First-principles data

With DFT-r2SCAN, we obtain for BaW6Br3Cl11 in P31c a heat of formation of -1.13 eV atom⁻¹.
With DFT-r2SCAN, we obtain for LaMgZn17 in R3m a partial DOS of La 5d states at EF per eV and La atom of 0.60, a partial DOS of La 4f states at EF per eV and La atom of 0.088 and a partial DOS of Zn 3d states at EF per eV and Zn atom of 0.005.
Calculations on Mn2Rh2S5 in P-4m2 with r2SCAN+rVV10 yield a maximum local magnetic moment of 4.09 Bohr magnetons and a magnetization of 0.00 T.
With DFT-r2SCAN, we obtain for a (213) slab of scheelite-type yttrium vanadate in I41/a a surface energy of 1.07 J/m2.
With r2SCAN+U, we obtain for CaNiPt3O8 in R-3m (T = 600 K) a lattice thermal conductivity of 9.9 W/mK, a κ_lat without phonon-isotope scattering of 10 W/mK, a lattice thermal conductivity of a polycrystal with 100 nm grains of 6.4 W/mK, a lattice thermal diffusivity αL of 3.6 mm²/s, an isochoric heat capacity per unit volume of 2.77 MJ/(m³ K) and a heat-capacity-weighted anharmonic linewidth-to-frequency ratio in percent of 2.3.
Calculations on ε-NbN in P63/mmc with DFT-r2SCAN yield a transport spin polarisation Pt (negative for minority spin) of 0.00 %, a minimum plasma frequency over all directions of 4.18 eV, a ħω_p (largest principal component) of 4.22 eV, a ρλ figure of merit of 11.9 10⁻¹⁶ Ω m², a best-axis resistivity scaling figure of merit ρ0 × λ of 11.3 10⁻¹⁶ Ω m² and a resistivity × electron MFP, worst axis of 12.2 10⁻¹⁶ Ω m².
Calculations on ScNi4Zn in F-43m with DFT-r2SCAN yield a CIELAB lightness of 83, a CIE 1976 a* coordinate of 3, a CIELAB yellow-blue coordinate b* of 12 and a CIELAB chroma C* of 12.
With DFT-r2SCAN, we obtain for Ag2ScAsSe4 in Imma an average volume per atom of 21.7 Å³/atom.
With r2SCAN+rVV10, we obtain for C6H10Br2N2 in P21/c a nearest-neighbour bond length d(H–N) of 1.03 angstrom, a nearest-neighbour bond length d(C–H) of 1.08 angstrom, a shortest C–C distance of 1.38 angstrom and a nearest-neighbour bond length d(H–Br) of 2.19 angstrom.
Calculations on a sheet of PbClI in P3m1 (4 layers) with DFT-HSE06 yield a computed energy band gap of 3.22 eV.
Calculations on CdSe in Fm-3m (+2.4% biaxial strain in the (110) plane, other dimensions held) with DFT-HSE06 yield an energy difference ΔE with respect to the unstrained lattice of 12.24 meV per atom and a mean in-plane stress σ∥ (positive = tensile) of 3.361 GPa.
With DFT-r2SCAN, we obtain for the (111) surface of TaRu3 in Pm-3m (ending in TaRu3 over TaRu3) a surface relaxation Δz of the outer Ta atoms (relative to the slab center, outward positive) of -0.15 angstrom and a surface relaxation Δz of the outer Ru atoms (relative to the slab center, outward positive) of -0.06 angstrom.
Calculations on RbCuPuTe3 in Cmcm with r2SCAN+rVV10 yield a Cu quadrupolar coupling magnitude of 0.523 MHz and a highest Cu NQR frequency of 0.294 MHz.
Calculations on melt-quenched amorphous S75Ga14Ge11 with r2SCAN+rVV10 (remark: a learned potential made the glass) yield a material density of 2.674 g/cc, a Young's modulus of 17.627 GPa, a CN_avg of 2.583, a bond length (mean) of 2.215 angstrom and an energy of formation ΔEf of -0.270 eV atom⁻¹.
With r2SCAN+rVV10, we obtain for a (321) slab of caesium-I a workfunction of 2.01 eV. Measurements on Cs (Im-3m) find a work function of 1.94 eV (mean of literature values).
With r2SCAN+rVV10, we obtain for thallium calcium chloride in Cmcm an average QTAIM atomic volume of Tl of 29.7 Å^3, an average QTAIM atomic volume of Ca of 13.0 Å^3 and an average QTAIM atomic volume of Cl of 31.7 Å^3.